Computed values

Formula & Space group & Method & Result \\
\hline
ZnRhSr & Imma & PET-OMat-S (machine-learned potential) & lowest optical phonon at the zone centre (negative if imaginary) 63.58 cm⁻¹ \\
CaZnGa & C2/m & r²SCAN & shear modulus 40.6 GPa; Young's modulus 97.8 GPa; Poisson ratio 0.20; density 4.68 g/cm³; hydrostatic bulk modulus 54.5 GPa; universal anisotropy index 0.27 \\